DFT results

TASK gives CdGeAs2 (space group P-4m2) a density of states N(E) averaged over approximately E_F ± 0.2 eV of 0.051 states/eV per atom.
r2SCAN + SOC gives Sr6As2PCl3 (space group C2/m) a r²SCAN energy gap with spin-orbit interaction of 1.59 eV.
r2SCAN+rVV10 predicts that ZnIn2Mo3N6 (space group R3m) has a width of the spectral range with hyperbolic behavior of 0.18 eV, a C* of 4, a lightness L* of 69, a CIE a* of -4, a b* color value (+ yellow, − blue) of 0.0 and a minimum plasma energy over polarizations of 1.06 eV.
r2SCAN+rVV10 predicts that P63/mcm Ta5N6(0001) on Pm-3m NdCd(111) has a work of separation W_sep of 3.29 J m⁻², a shortest interatomic distance across the interface of 2.58 Å and a contact potential of 1.35 eV.
r2SCAN predicts that TiFe2Pd8 (space group C2/m) has a Fe–Pd nearest-neighbor distance of 2.61 Å and a Ti–Pd nearest-neighbor distance of 2.67 Å.
r2SCAN + SOC gives the nickel platinum antimonide Ni6Pt2Sb (space group P-1) a total spin magnetisation (μ₀M_spin) of 0.35 T.
WC predicts that NiCu4 intermetallic (space group I4/m) has a heat of formation of 0.0 eV per atom.
r2SCAN gives BiZn2SbO6 (space group R3) an effective mass of electrons in the (001) plane of 0.37 m0 and a c-axis electron effective mass of 0.53 m0.
r2SCAN gives U3Fe2C5 (space group I4/mmm) a shear modulus μ of 68.9 GPa, a Young modulus of 183 GPa, a Poisson's ratio σ of 0.33, a ρ of 11.8 g/cm³, a bulk modulus (K) of 175 GPa and an A^U of 3.7.
r2SCAN+rVV10 gives Ta3Ti3Ir2 intermetallic (space group R32) a density of states N(E) averaged over approximately E_F ± 0.2 eV of 0.671 states/eV per atom.
r2SCAN+U+rVV10 predicts that the potassium manganese chloride K2Mn3Cl8 (space group R-3m) has a manganese site moment of 4.50 μ_B.
r2SCAN+U predicts that the aluminum tungsten oxide AlWO4 (space group P2_1/c) has a m*_DOS (electrons) of 1.9 m0, an effective DOS N_c (T = 300 K) of 6.4e+19 cm^-3, an energy offset of the next same-spin conduction band of 0.59 eV, a m_h* of 7.1 m0, an effective hole mass for density of states calculations of 13 m0 and a valence band effective density of states N_v at 300 K of 1.2e+21 cm^-3.
r2SCAN gives Er2Au intermetallic (space group Pnma) a B_0 of 73 GPa.
r2SCAN+rVV10 gives cubic gallium nitride (110) on a cubic aluminum phosphide (110) substrate a work of separation W_sep of 2.01 J m⁻², a shortest interatomic distance across the interface of 1.77 Å and an interfacial dipole energy of -0.32 eV.
r2SCAN predicts that RbAm(NH2)3 (space group C2/c) has a Bader volume averaged over Rb sites of 28.7 Å³, a Bader volume averaged over Am sites of 22.7 Å³, a Bader volume averaged over N sites of 19.2 Å³ and a Bader volume averaged over H sites of 5.6 Å³.
r2SCAN predicts that MoB2O6 (space group C2) has a bandgap pressure coefficient α_P of -1.3 meV/GPa, a calculated ∂E_g/∂(ln V) of 0.08 eV and a bulk modulus (K) of 61.1 GPa.
r2SCAN+U predicts that Bi6PuO12 (space group P-1) has a calculated electronic band gap of 1.5 eV.
r2SCAN predicts that the (001) face of calcium ferrite-type NaTi2O4 has a work function φ of 3.0 eV.
r2SCAN predicts that LaPdZn11 intermetallic (space group C2/m) has an atomic volume of 16 Å³ per atom.
r2SCAN+U gives LiVSi2O6 (space group P21/c) an elastic stiffness constant C11 of 223 GPa, an elastic stiffness constant C12 of 89.9 GPa, an elastic stiffness constant C13 of 52.7 GPa, an elastic stiffness constant C22 of 200 GPa, an elastic stiffness constant C23 of 45.5 GPa and an elastic stiffness constant C33 of 156 GPa.
HSE12s gives A15 V3Ge (space group Pm-3n) (-1% uniaxial strain along [001]) a density of states N(E) averaged over approximately E_F ± 0.2 eV of 0.793 states/eV per atom, a strain energy per atom of -1.533 meV/atom and a uniaxial stress σ (positive in tension) of -0.926 GPa.
r2SCAN predicts that the lanthanum yttrium sulfide La10Y9S27 (space group C2/m) has a Bader volume averaged over La sites of 21.1 Å³, a Bader volume averaged over Y sites of 14.4 Å³ and a Bader volume averaged over S sites of 28.3 Å³.
r2SCAN+rVV10 gives the silver neptunium chloride AgNpCl6 (space group R-3) a m*_DOS (electrons) of 11 m0, an effective DOS N_c (T = 300 K) of 9.4e+20 cm^-3, an energy offset of the next same-spin conduction band of 0.01 eV, an energy distance to the bottom of the conduction band of opposite spin of 0.87 eV, a m_h* of 2.7 m0 and an effective hole mass for density of states calculations of 4.0 m0.
r2SCAN predicts that CaZn4Ga3 intermetallic (space group P4/mmm) has an elastic stiffness constant C11 of 122 GPa, an elastic stiffness constant C12 of 25.1 GPa, an elastic stiffness constant C13 of 51.4 GPa, an elastic stiffness constant C33 of 114 GPa, an elastic stiffness constant C44 of 27.6 GPa and an elastic stiffness constant C66 of 20.4 GPa.